First-principles data

| Compound | Space group | Theory | Result |
|---|---|---|---|
| gallium sulfide Ga2S3 | Cm | r²SCAN+rVV10 | average Bader volume of Ga 12.4 Å³; average Bader volume of S 28.9 Å³ |
| C6H6Cl2CuN4 | P21 | r²SCAN+rVV10 | average Bader volume of Cu 11.1 Å³; average Bader volume of C 9.0 Å³; average Bader volume of N 12.8 Å³; average Bader volume of H 4.9 Å³; average Bader volume of Cl 30.4 Å³ |
| lanthanum palladium indium antimonide La2Pd4InSb3 | P-4m2 | r2SCAN | average Bader volume of La 23.4 Å³; average Bader volume of Pd 21.4 Å³; average Bader volume of In 20.6 Å³; average Bader volume of Sb 24.6 Å³ |
| ZrMnGa | Amm2 | r2SCAN | average Bader volume of Zr 16.5 Å³; average Bader volume of Mn 15.8 Å³; average Bader volume of Ga 18.6 Å³ |
| Mn5Sn(PO4)6 | P1 | r²SCAN+U | average Bader volume of Mn 9.0 Å³; average Bader volume of Sn 9.6 Å³; average Bader volume of P 2.8 Å³; average Bader volume of O 15.3 Å³ |
| ThB4O8 | C2/c | r2SCAN | average Bader volume of Th 16.9 Å³; average Bader volume of B 1.1 Å³; average Bader volume of O 11.4 Å³ |
| WSb2O6 | P-1 | r2SCAN | average Bader volume of W 8.9 Å³; average Bader volume of Sb 19.1 Å³; average Bader volume of O 13.6 Å³ |
| intermetallic Au2Ga | Cmc21 | r2SCAN | average Bader volume of Au 19.6 Å³; average Bader volume of Ga 12.4 Å³ |
| intermetallic La2MgFe2 | Cmmm | r2SCAN | average Bader volume of La 26.9 Å³; average Bader volume of Mg 24.0 Å³; average Bader volume of Fe 24.3 Å³ |
| calcium silver germanide Ca2AgGe3 | Fddd | r2SCAN | average Bader volume of Ca 14.7 Å³; average Bader volume of Ag 25.6 Å³; average Bader volume of Ge 27.1 Å³ |
| intermetallic Y4FeAl | C2/m | r2SCAN | average Bader volume of Y 21.5 Å³; average Bader volume of Fe 28.1 Å³; average Bader volume of Al 43.5 Å³ |
| Sc8CO3N4 | R-3m | r2SCAN | average Bader volume of Sc 9.0 Å³; average Bader volume of C 15.9 Å³; average Bader volume of O 12.8 Å³; average Bader volume of N 14.0 Å³ |
| ordered Hg0.25Cd0.75Te | P-43m | r²SCAN+rVV10 | average Bader volume of Hg 29.9 Å³; average Bader volume of Cd 24.6 Å³; average Bader volume of Te 43.3 Å³ |
| Rh2TeO6 | P42/mnm | r2SCAN | average Bader volume of Rh 11.5 Å³; average Bader volume of Te 9.1 Å³; average Bader volume of O 11.0 Å³ |
| ZrFeP | Pnma | r2SCAN | average Bader volume of Zr 13.4 Å³; average Bader volume of Fe 12.2 Å³; average Bader volume of P 18.0 Å³ |
| CsKCN2 | Cm | r2SCAN | average Bader volume of Cs 35.6 Å³; average Bader volume of K 22.3 Å³; average Bader volume of C 7.2 Å³; average Bader volume of N 22.3 Å³ |